* Ag3O [P-31m, No. 162]: r²SCAN unscreened Drude ħω_p 1.76 eV, lowest unscreened intraband plasma energy over electric-field directions 1.60 eV, interband absorption edge 0.34 eV, solar absorptivity of the opaque material 60 %, daylight transmission at 10 nm thickness 35 %, width of the photon-energy range with hyperbolic dispersion 0.00 eV
* AgPt5Ca6 [Cmmm, No. 65]: r²SCAN unscreened Drude ħω_p 3.96 eV, lowest plasmon frequency 10.33 eV, LSPR quality factor −ε′/ε″ (λ = 633 nm) 1.1, solar absorptivity of the opaque material 33 %, daylight transmission at 10 nm thickness 36 %, width of the photon-energy range with hyperbolic dispersion 0.00 eV
* Zn3AgY2 [Fmmm, No. 69]: r²SCAN unscreened Drude ħω_p 4.64 eV, lowest unscreened intraband plasma energy over electric-field directions 4.19 eV, lowest plasmon frequency 12.70 eV, LSPR quality factor −ε′/ε″ (λ = 633 nm) 0.94, solar absorptivity of the opaque material 34 %, daylight transmission at 10 nm thickness 46 %
* BiZrHfSb [P-6m2, No. 187]: r2SCAN+rVV10 unscreened Drude ħω_p 2.31 eV, lowest unscreened intraband plasma energy over electric-field directions 1.82 eV, lowest plasmon frequency 17.05 eV, solar absorptivity of the opaque material 48 %, daylight transmission at 10 nm thickness 30 %, width of the photon-energy range with hyperbolic dispersion 0.00 eV
* NiFe2Cr [I4/mmm, No. 139]: r²SCAN unscreened Drude ħω_p 5.02 eV, lowest plasmon frequency 12.51 eV, solar absorptivity of the opaque material 40 %, daylight transmission at 10 nm thickness 14 %, width of the photon-energy range with hyperbolic dispersion 0.00 eV, mean imaginary dielectric constant ε₂ due to interband transitions at wavelengths of 800 to 2500 nm 22
* L10 GaTi [P4/mmm, No. 123]: r²SCAN unscreened Drude ħω_p 5.06 eV, lowest unscreened intraband plasma energy over electric-field directions 4.42 eV, lowest plasmon frequency 15.91 eV, solar absorptivity of the opaque material 47 %, daylight transmission at 10 nm thickness 27 %, width of the photon-energy range with hyperbolic dispersion 0.00 eV
* La3Mg4Cu4 [Immm]: r²SCAN unscreened Drude ħω_p 3.42 eV, lowest unscreened intraband plasma energy over electric-field directions 3.04 eV, lowest plasmon frequency 11.26 eV, LSPR quality factor −ε′/ε″ (λ = 633 nm) 0.67, solar absorptivity of the opaque material 32 %, daylight transmission at 10 nm thickness 29 %
* Sn2Al3NiY3 [P-62m, No. 189]: r²SCAN unscreened Drude ħω_p 3.37 eV, lowest unscreened intraband plasma energy over electric-field directions 2.90 eV, lowest plasmon frequency 14.32 eV, solar absorptivity of the opaque material 49 %, daylight transmission at 10 nm thickness 24 %, width of the photon-energy range with hyperbolic dispersion 0.00 eV
* BiCu3 [P-3m1, No. 164]: r2SCAN+rVV10 unscreened Drude ħω_p 6.29 eV, lowest unscreened intraband plasma energy over electric-field directions 5.91 eV, lowest plasmon frequency 13.57 eV, LSPR quality factor −ε′/ε″ (λ = 633 nm) 1.3, solar absorptivity of the opaque material 29 %, daylight transmission at 10 nm thickness 33 %
* Ga2CoTi2 [I41/amd, No. 141]: r²SCAN unscreened Drude ħω_p 2.37 eV, lowest unscreened intraband plasma energy over electric-field directions 1.72 eV, lowest plasmon frequency 15.60 eV, solar absorptivity of the opaque material 46 %, daylight transmission at 10 nm thickness 19 %, width of the photon-energy range with hyperbolic dispersion 0.00 eV
* Ga2CuCo [P4/mmm, No. 123]: r²SCAN unscreened Drude ħω_p 5.44 eV, lowest unscreened intraband plasma energy over electric-field directions 3.42 eV, lowest plasmon frequency 16.37 eV, solar absorptivity of the opaque material 41 %, daylight transmission at 10 nm thickness 25 %, width of the photon-energy range with hyperbolic dispersion 0.00 eV
* Hf8ON2 [C2/m, No. 12]: r²SCAN unscreened Drude ħω_p 2.52 eV, lowest unscreened intraband plasma energy over electric-field directions 2.44 eV, lowest plasmon frequency 17.92 eV, solar absorptivity of the opaque material 48 %, daylight transmission at 10 nm thickness 29 %, width of the photon-energy range with hyperbolic dispersion 0.00 eV